Calculated properties

Calculations on delta-aluminum oxide hydroxide in #31 with r2SCAN+rVV10, at 0 K, by one route yield a spontaneous polarization of 21.7 μC cm⁻².

Calculations on Cd5O4(OH)2 in P-3m1 with r2SCAN+D4, at 0 K, by one route yield a spontaneous polarization of 0.0 μC cm⁻².

With r2SCAN+U, at 0 K, by one route, we obtain for AlWO4 in #12 a spontaneous polarization of 0.0 μC cm⁻².

With r2SCAN+rVV10, at 0 K, by one route, we obtain for MnSn2F6 in Fmm2 a spontaneous polarization of 54.3 μC cm⁻².

With r2SCAN+rVV10, at 0 K, by one route, we obtain for NbReO6 in I4 a spontaneous polarization of 65.7 μC cm⁻².